Computed values

BeNi₂Si [Fm3̄m, cubic] by PET-OMat, by thermodynamic integration => melting point predicted by a universal machine-learning interatomic potential 1498 K, heat of fusion by a universal potential 88.8 kJ/mol, volume change on melting (universal potential) 6.9 %
GaIrV [Cmcm, orthorhombic] by r2SCAN => energy above the ground-state hull 35 meV per atom, cohesive energy per atom 5.38 eV atom⁻¹, DOS at EF 0.50 per eV per atom, Sommerfeld parameter γ from the bare DOS at EF 3.54 mJ/(mol K²), density ρ 12.54 g/cm³, ΔHf (incl. SOC) -0.499 eV atom⁻¹